(001) SrAu₂ surface (Imma, #74), terminated by 2 Au over Sr by DFT-r2SCAN => outward relaxation of surface Au atoms relative to the slab center -0.09 Å
TlZnPO4 (P21), (101) surface, ending in O over Tl2O by DFT-r2SCAN => outward relaxation of surface O atoms relative to the slab center -0.31 Å
(10-11) Y₄PdAg₂Ga surface (R-3m, #166), terminated by half a layer of Pd over Y by DFT-r2SCAN => outward relaxation of surface Pd atoms relative to the slab center -0.47 Å
(100) Y₃Cu₄Sn₄ surface (Immm, #71), terminated by Y₃Cu₄Sn₄ over Y₃Cu₄Sn₄ by DFT-r2SCAN => outward relaxation of surface Cu atoms relative to the slab center -0.25 Å, outward relaxation of surface Sn atoms relative to the slab center 0.23 Å
(110) ZnMo₂O₄ surface (Fd-3m, #227), terminated by half a layer of MoO₂ over ZnMoO₂, MoO₂ and ZnMoO₂ by r²SCAN+U => outward relaxation of surface Mo atoms relative to the slab center 0.26 Å
V3S (I-42m), (110) surface, ending in V over 2 V by DFT-r2SCAN => outward relaxation of surface V atoms relative to the slab center -0.39 Å
Sr₃SiO₅ (tristrontium silicate) (P4/ncc, #130), (100) surface plane, terminated by Sr over O by DFT-r2SCAN => outward relaxation of surface Sr atoms relative to the slab center -0.11 Å
(010) CuV₄O₁₁ surface (Cm, #8), terminated by CuV₄O₁₁ over CuV₄O₁₁ by DFT-r2SCAN => outward relaxation of surface Cu atoms relative to the slab center -0.34 Å
(010) RbTiBr₃ surface (P-1, #2), terminated by RbBr over 2 Br by r²SCAN+U+rVV10 => outward relaxation of surface Br atoms relative to the slab center 0.04 Å, outward relaxation of surface Rb atoms relative to the slab center -0.40 Å
(130) RbGd₂CuS₄ surface (Cmcm, #63), terminated by half a layer of Cu over Rb by DFT-r2SCAN => outward relaxation of surface Cu atoms relative to the slab center -0.56 Å
(010) SrIrIn₂ surface (Cmcm, #63), terminated by Sr over 2 In by DFT-r2SCAN => outward relaxation of surface Sr atoms relative to the slab center -0.15 Å
(010) Pd₂Se surface (C2/c, #15), terminated by Se over 2 Pd by DFT-r2SCAN => outward relaxation of surface Se atoms relative to the slab center 0.33 Å
(10-1) La₄Ni₂Zn₃ surface (P2/m, #10), terminated by half a layer of Zn over La by DFT-r2SCAN => outward relaxation of surface Zn atoms relative to the slab center -0.14 Å
(011) La₃Mn₄Sn₄ surface (Immm, #71), terminated by La over Mn, Sn, Sn and Mn by DFT-r2SCAN => outward relaxation of surface La atoms relative to the slab center -0.10 Å
(101) SrIrIn₄ surface (Pmma, #51), terminated by half a layer of In over Sr by DFT-r2SCAN => outward relaxation of surface In atoms relative to the slab center 0.06 Å
(100) Li₂Sm₂Ge₃ surface (Cmcm, #63), terminated by Li₂Sm₂Ge₃ over Li₂Sm₂Ge₃ by DFT-r2SCAN => outward relaxation of surface Li atoms relative to the slab center 0.26 Å, outward relaxation of surface Sm atoms relative to the slab center -0.16 Å
EuCuTeF (P4/nmm), (101) surface, ending in Te over CuF by DFT-r2SCAN => outward relaxation of surface Te atoms relative to the slab center 0.14 Å
(0001) InGeSe surface (R-3m, #166), terminated by Se over In by r²SCAN+rVV10 => outward relaxation of surface Se atoms relative to the slab center 0.00 Å
AgAuF₄ (silver tetrafluoroaurate) (I4/mcm, #140), (001) surface plane, terminated by half a layer of Au over 2 F by DFT-r2SCAN => outward relaxation of surface Au atoms relative to the slab center -1.06 Å
ZrTe3 (P21/m), (001) surface, ending in 2 Te over Zr by r²SCAN+rVV10 => outward relaxation of surface Te atoms relative to the slab center 0.01 Å
(131) ScNiSi₃ surface (Cmmm, #65), terminated by NiSi₃ over 2 Sc by DFT-r2SCAN => outward relaxation of surface Ni atoms relative to the slab center -0.22 Å
stannite Cu2HgGeS4 (I-42m), (001) surface, ending in half a plane of Cu over 2 S by DFT-r2SCAN => outward relaxation of surface Cu atoms relative to the slab center -1.02 Å
Sr3Ga3Ge2NbO14 (P321), (10-10) surface, ending in O over Sr by DFT-r2SCAN => outward relaxation of surface O atoms relative to the slab center -0.12 Å
(010) Sr₃Zn₂In₄ surface (C2/m, #12), terminated by Sr₃Zn₂In₄ over Sr₃Zn₂In₄ by DFT-r2SCAN => outward relaxation of surface Sr atoms relative to the slab center 0.05 Å, outward relaxation of surface Zn atoms relative to the slab center -0.13 Å
Ag2GeTe3 (Cc), (010) surface, ending in Te over GeTe by r²SCAN+rVV10 => outward relaxation of surface Te atoms relative to the slab center 0.24 Å
(110) zinc-blende boron nitride surface, terminated by half a layer of BN over BN by DFT-r2SCAN => outward relaxation of surface B atoms relative to the slab center -0.14 Å, outward relaxation of surface N atoms relative to the slab center 0.01 Å
CaFe₂As₂ (Ca122) (I4/mmm, #139), (103) surface plane, terminated by Fe over As by DFT-r2SCAN => outward relaxation of surface Fe atoms relative to the slab center -0.24 Å
(101) Ba₂Nb₅O₉ surface (P4/mmm, #123), terminated by half a layer of NbO over BaNbO by DFT-r2SCAN => outward relaxation of surface Nb atoms relative to the slab center -0.14 Å, outward relaxation of surface O atoms relative to the slab center -0.30 Å
Ca2SiB2O7 (P-421m), (100) surface, ending in O over Ca by DFT-r2SCAN => outward relaxation of surface O atoms relative to the slab center -0.04 Å
(20-1) 1T''-vanadium ditelluride surface, terminated by 2 Te over Te by r²SCAN+rVV10 => outward relaxation of surface Te atoms relative to the slab center 0.03 Å
Sr₂IrO₄ (distrontium iridium tetroxide) (I4₁/acd, #142), (001) surface plane, terminated by O over Sr by DFT-r2SCAN => outward relaxation of surface O atoms relative to the slab center -0.01 Å
(001) Bi₄SeS₅ surface (C2/m, #12), terminated by half a layer of S over S and Bi by r²SCAN+rVV10 => outward relaxation of surface S atoms relative to the slab center 0.09 Å